Computed values

Within DFT-r2SCAN, MoRu3 (space group P63/mmc) is found to have a unit cell volume of 111.7 Å³ and a number of atoms in the cell of 8.
TlAgSnTe2 (space group C2/m) was studied in r2SCAN+rVV10, where its unit-cell volume equals 587.6 Å³ and its number of atoms in the cell equals 20.
Within DFT-r2SCAN, Ti6GaSb (space group Pm-3) is found to have a unit cell volume (8 atoms) of 136.3 Å³.
Ag3InHfO5 (space group P31m) was studied in DFT-r2SCAN, where its unit cell volume equals 892.8 Å³ and its number of formula units Z equals 6.
Within r2SCAN+U, AgCo(SeO3)2 (space group P21/c) is found to have a unit cell volume (Z = 2) of 251.0 Å³.
Within PET-MAD-S 1.6 (machine-learned potential), TiPtAuCu (space group I-4m2) is found to have a cell volume of 118.9 Å³ and a number of atoms in the cell of 8.
Within DFT-PBEsol, SiGe4 (space group R3m) is found to have a volume of the conventional unit cell (hexagonal axes) of 665.4 Å³, a number of formula units Z of 6 and a volume per atom of 22.18 Å³.
SrYb(CN2)Br2 (space group Cm) was studied in DFT-r2SCAN, where its unit cell volume equals 300.0 Å³ and its number of atoms in the cell equals 14.
TiCu2Al3 (space group P4/mmm) was studied in PET-OMat-S (machine-learned potential), where its unit-cell volume equals 85.13 Å³, its number of atoms in the cell equals 6 and its volume per atom equals 14.19 Å³.
strontium nitride iodide (space group R-3m) was studied in DFT-PBE, where its conventional cell volume (hexagonal axes, 12 atoms) equals 330.4 Å³ and its volume per atom equals 27.53 Å³.
Within r2SCAN+rVV10, germanium(II) iodide (space group P-3m1) is found to have a cell volume of 321.7 Å³, a number of atoms in the cell of 9 and a volume per atom of 35.75 Å³.
Ti3Pt2NiGe3 (space group P3m1) was studied in r2SCAN-L, where its cell volume equals 151.6 Å³, its number of formula units Z equals 1 and its volume per atom equals 16.84 Å³.
VIr3 (space group P63/mmc) was studied in AM05, where its cell volume (Z = 2) equals 108.4 Å³ and its volume per atom equals 13.55 Å³.
Hf3SnC4 (space group P-43m) was studied in PET-OMat-S (machine-learned potential), where its unit-cell volume equals 129.8 Å³ and its number of atoms in the cell equals 8.
FeSi2 (space group Pmmn) was studied in DFT-r2SCAN, where its conventional cell volume (Z = 2) equals 72.84 Å³.
Ti2HgN (space group P63/mmc) was studied in DFT-r2SCAN, where its volume of the unit cell (8 atoms) equals 113.2 Å³ and its volume per atom equals 14.15 Å³.
Within DFT-r2SCAN, Sc6HfTa2C6N3 (space group C2/m) is found to have a conventional cell volume of 849.6 Å³ and a number of formula units Z of 4.
zinc-blende cadmium(II) telluride (space group F-43m) was studied in DFT-r2SCAN, where its volume of the conventional unit cell equals 279.6 Å³ and its number of atoms in the cell equals 8.
TaMoN2 (space group P-3m1) was studied in DFT-PBE, where its cell volume (4 atoms) equals 41.96 Å³ and its volume per atom equals 10.49 Å³.
Within DFT-HSE06, SnGe8C (space group Cm) is found to have a cell volume V of 428.2 Å³, a number of formula units Z of 2 and a volume per atom of 21.41 Å³.
ordered Ga0.6Al0.4As0.2Sb0.8 (space group R3m) was studied in DFT-PBEsol, where its unit cell volume (hexagonal axes) equals 829.5 Å³ and its number of atoms in the cell equals 30.
NiAs-type AuSn was studied in DFT-PBEsol, where its unit cell volume equals 90.18 Å³, its number of formula units Z equals 2 and its volume per atom equals 22.54 Å³.
Y11ScCo35GaB24 (space group Cm) was studied in DFT-r2SCAN, where its unit cell volume equals 1552 Å³ and its number of formula units Z equals 2.
Ba2CaSnSe3S (space group Pm) was studied in PET-MAD-S 1.6 (machine-learned potential), where its unit cell volume equals 245.6 Å³, its number of formula units Z equals 1 and its volume per atom equals 30.70 Å³.
Within DFT (LDA), Li2AlInSe4 (space group I-4) is found to have a volume of the conventional unit cell of 376.0 Å³ and a number of formula units Z of 2.
Within PET-OMAD-S+D3(BJ) (machine-learned potential), Au2CaSiSe2Te2 (space group C2) is found to have a volume of the unit cell of 390.6 Å³, a number of atoms in the cell of 16 and a volume per atom of 24.41 Å³.
Li3Ca (space group Pm-3m) was studied in DFT-PBEsol, where its cell volume equals 106.4 Å³ and its number of atoms in the cell equals 4.
Within DFT-r2SCAN, austenite (elemental iron) (remark: not the ground state; doubtful) is found to have a unit cell volume (4 atoms) of 48.86 Å³ and a volume per atom of 12.21 Å³.
Within DFT-r2SCAN, Cr2Ir (space group Cmcm) is found to have a unit cell volume of 150.4 Å³, a number of atoms in the cell of 12 and a volume per atom of 12.53 Å³.
Within DFT-PBEsol, Sc3NiAu2 (space group P-3m1) is found to have a unit cell volume (12 atoms) of 213.8 Å³.
Within DFT-PBE, Co5B2Si (space group I4/mcm) is found to have a unit cell volume of 299.8 Å³, a number of formula units Z of 4 and a volume per atom of 9.370 Å³.
Within DFT-PBEsol, Zr3Co4Ge2Si2 (space group Immm) is found to have a volume of the unit cell (Z = 2) of 309.8 Å³ and a volume per atom of 14.08 Å³.